Calculated properties

Compound, Space group, Method, Result
Heusler TiPd2In, -, PET-OMat-S (machine-learned potential), volume of the conventional unit cell 269.1 Å³; number of atoms in the cell 16
mcbirneyite (Cu3V2O8), -, r2SCAN+U+rVV10, volume of the conventional unit cell 152.0 Å³; number of atoms in the cell 13; volume per atom 11.69 Å³
Pd3In, Pmmn, DFT (PBEsol), volume of the conventional unit cell 125.2 Å³; number of atoms in the cell 8
MgCd2S3, I-4m2, DFT (PBE), volume of the conventional unit cell 300.3 Å³; number of formula units Z 2; volume per atom 25.03 Å³